First-principles data

compound; space group; system; method; static refractive index (HSE06, independent-particle approximation); long-wavelength birefringence in the independent-particle approximation with HSE06 bands; experiment
α-mercury sulfide; P3121, No. 152; wavelength: 193; HSE06 with independent particles, at long wavelengths; 2.51; 0.188; refractive index = 3.2 (red, hexagonal, at 589 nm, higher of two listed values), size of the birefringence = 0.35 (cinnabar)